{"formula": "tetragonal FeSnSi", "sg": "I4/mmm, #139", "xc": "GAM", "volume of the unit cell (Z = 4) [Å³]": 183.8}